Task: estimate the r2SCAN meta-GGA result for Ti6ZnBi2 (space group P-62m).
Answer: conventional cell volume 169.7 Å³, number of formula units Z 1 and volume per atom 18.86 Å³

Q: What does GGA-PBE give for trigonal Bi<sub>2</sub>Se (space group No. 164)?
A: The conventional cell volume (Z = 4) is 381.7 Å³ and the volume per atom is 31.81 Å³.

Task: estimate the GGA-PBEsol result for monoclinic CoPtPd<sub>2</sub>Si<sub>4</sub> (space group No. 6).
Answer: conventional cell volume (Z = 1) 110.5 Å³

Q: What does GGA-PBEsol give for Au3InSn4 (space group P-3m1)?
A: The conventional cell volume is 386.2 Å³ and the number of atoms in the cell is 16.

Task: estimate the MACE-MPA-0 (machine-learned potential) result for rhombohedral EuAg<sub>4</sub>Sb<sub>2</sub> (space group No. 166).
Answer: conventional cell volume (hexagonal axes) 488.8 Å³, number of formula units Z 3 and volume per atom 23.27 Å³

Q: What does r2SCAN meta-GGA give for rhombohedral PbHg<sub>3</sub>STe<sub>3</sub> (space group No. 160)?
A: The conventional cell volume (hexagonal axes, 24 atoms) is 854.6 Å³.

Task: estimate the PET-OMat-S (machine-learned potential) result for NaCl-type LuBi.
Answer: conventional cell volume (Z = 4) 243.5 Å³

Q: What does PET-OMAD-S (machine-learned potential) give for TiRh3 (space group Pm-3m)?
A: The conventional cell volume is 54.74 Å³, the number of atoms in the cell is 4 and the volume per atom is 13.69 Å³.

Task: estimate the r²SCAN+U result for rhombohedral LuCuO<sub>2</sub> (space group No. 166).
Answer: conventional cell volume (hexagonal axes) 174.1 Å³, number of formula units Z 3 and volume per atom 14.51 Å³

Q: What does GGA-PBE give for BiSb3Se2Te4 (space group Pm)?
A: The conventional cell volume (10 atoms) is 336.0 Å³.

Q: What does GGA-PBEsol give for trigonal CsCdBiBr<sub>6</sub> (space group No. 149)?
A: The conventional cell volume (Z = 1) is 364.9 Å³.

Task: estimate the GGA-PBEsol result for rhombohedral LiAg<sub>2</sub>BiCl<sub>6</sub> (space group No. 146).
Answer: conventional cell volume (hexagonal axes) 707.8 Å³ and number of formula units Z 3

Q: What does r2SCAN meta-GGA give for monoclinic Na<sub>3</sub>Tl<sub>2</sub>Br<sub>5</sub> (space group No. 12)?
A: The conventional cell volume is 624.2 Å³ and the number of formula units Z is 2.

Q: What does PET-OMat-S+D3(BJ) (machine-learned potential) give for Cd6SSe3Te2 (space group P3m1)?
A: The conventional cell volume is 360.2 Å³, the number of formula units Z is 1 and the volume per atom is 30.02 Å³.

Q: What does MACE-MPA-0 (machine-learned potential) give for monoclinic ZnInGeAs<sub>3</sub> (space group No. 8)?
A: The conventional cell volume is 307.4 Å³ and the number of atoms in the cell is 12.

Q: What does rev-vdW-DF2 give for Ni2Se3 (space group R-3m)?
A: The conventional cell volume (hexagonal axes, Z = 6) is 519.7 Å³.